GAM predicts that a neutral Ta vacancy (site 7 of 7) in Ta7NbC4 in P3m1 (48-atom cell, from the pure elements) (remark: doubtful: it includes the strain energy of another functional's geometry) has a formation energy of 6.0 eV. DFT (r2SCAN) gives a neutral Cu-on-W antisite (Cu_W) (next to 4 Ag and 8 Al) in W2Ag2CuAl3 in P4mm, tetragonal (supercell size: 32 atoms, reference: pure elements) a formation energy of -0.9 eV.